Computed values

1. Au1 Sb1 Se1 (Pmn2<sub>1</sub>): r²SCAN+rVV10 reflectance at 450 nm 47 %, reflectance at 550 nm 48 %, reflectance at 633 nm 52 %, reflectance at 650 nm 52 %
2. Ge1 Hf1 Zn1 (I4/mmm): DFT (r2SCAN) reflectance at 450 nm 48 %, reflectance at 550 nm 49 %, reflectance at 633 nm 43 %, reflectance at 650 nm 44 %
3. Al2 Ca3 Si2 (Immm): DFT (r2SCAN) reflectance at 450 nm 44 %, reflectance at 550 nm 44 %, reflectance at 633 nm 44 %, reflectance at 650 nm 44 %
4. Al1 Ge2 Ni9 (P4/mmm): DFT (r2SCAN) reflectance at 450 nm 61 %, reflectance at 550 nm 69 %, reflectance at 633 nm 69 %, reflectance at 650 nm 69 %